According to SevenNet-l3i5 (machine-learned potential), lanthanum tantalate (P2₁/c, monoclinic) has a unit cell volume of 173.9 Å³, a number of formula units Z of 2 and a volume per atom of 14.49 Å³.
At the r²SCAN+D3(BJ)-ATM level, Al₄TeS₃ (Cm, monoclinic) shows a unit cell volume of 394.8 Å³, a number of formula units Z of 2 and a volume per atom of 24.67 Å³.
At the r²SCAN+rVV10 level, lanthanum silver magnesium selenide (LaAgMgSe₃) (Pnma, orthorhombic) shows a unit-cell volume (Z = 4) of 569.5 Å³.
According to r²SCAN, lithium platinum boride (LiPt₂B₂) (I4/mmm, tetragonal) has a unit cell volume of 117.2 Å³, a number of atoms in the cell of 10 and a volume per atom of 11.72 Å³.
According to LDA, Al₂In₂PAs₃ (P3m1, trigonal) has a unit-cell volume (8 atoms) of 192.8 Å³.
At the r²SCAN level, Cd₂STe (R3m, rhombohedral) shows a unit cell volume (hexagonal axes, 36 atoms) of 1087 Å³.
According to r²SCAN+rVV10, Bi₅Ba₈At (I4̄, tetragonal) has a cell volume V (Z = 2) of 1205 Å³.
According to MEAM (force field), intermetallic Ca₃Mg₄ (P6₃/m, hexagonal) has a unit-cell volume (Z = 2) of 417.1 Å³.
At the PET-OMat-S (machine-learned potential) level, copper bismuth manganese oxide (CuBi₂MnO₆) (C2/m, monoclinic) (remark: not the ground state) shows a unit cell volume of 254.1 Å³ and a number of atoms in the cell of 20.
At the GGA-PBEsol level, MgNiO2 (Pmmm) shows a cell volume of 35.84 Å³ and a number of formula units Z of 1.
According to GGA-PBEsol, CaSnTe2 (P4/mmm) has a conventional cell volume (Z = 1) of 125.3 Å³.
According to r²SCAN, intermetallic ZrTiIr₄Zn₂ (P4/mmm, tetragonal) has a unit cell volume of 118.8 Å³ and a number of atoms in the cell of 8.
According to r²SCAN+SOC, zirconium tantalum carbide (ZrTaC) (P2₁/m, monoclinic) has a cell volume V of 91.87 Å³, a number of formula units Z of 2 and a volume per atom of 15.31 Å³.
At the GGA-PBEsol level, Pb2BiNbO6 (P4/mmm) shows a conventional cell volume (10 atoms) of 150.1 Å³.
At the GGA-PBEsol level, intermetallic NaBaBi (P6̄2m, hexagonal) shows a conventional cell volume of 323.8 Å³, a number of formula units Z of 3 and a volume per atom of 35.97 Å³.
At the r²SCAN level, copper magnesium rhodium oxide (Cu₃MgRh₂O₆) (C2/m, monoclinic) shows a cell volume V of 274.8 Å³ and a number of formula units Z of 2.
At the PET-OMat-S (machine-learned potential) level, Li₂SiSSe₂ (Imm2, orthorhombic) shows a unit cell volume (Z = 2) of 261.0 Å³.
At the SevenNet-0 (machine-learned potential) level, Sr2Cu3AuSn4 (P1) shows a unit-cell volume (Z = 1) of 235.4 Å³ and a volume per atom of 23.54 Å³.
At the r²SCAN-L level, intermetallic NiAl₂ (Immm, orthorhombic) shows a volume of the unit cell of 78.56 Å³, a number of atoms in the cell of 6 and a volume per atom of 13.09 Å³.
At the GGA-PBEsol level, intermetallic RuGa₂ (Fddd, orthorhombic) shows a cell volume of 333.1 Å³ and a number of formula units Z of 8.
According to GGA-PBE, LaSbSe (P4/nmm, tetragonal) has a unit cell volume (6 atoms) of 170.1 Å³ and a volume per atom of 28.35 Å³.
According to r²SCAN, LaAgF4 (P4/mmm) has a conventional cell volume of 95.58 Å³, a number of formula units Z of 1 and a volume per atom of 15.93 Å³.
According to GGA-PBEsol, intermetallic AgHg₂Ga (R3m, rhombohedral) has a unit-cell volume (hexagonal axes, 12 atoms) of 236.1 Å³.
At the r²SCAN level, SrRh2Ga (R-3m) shows a unit cell volume (hexagonal axes) of 661.3 Å³ and a number of formula units Z of 9.